PBEsol gives Li6AsP [P-3m1] (2 + 2 superlattice) a formation energy per atom of -0.71 eV per atom.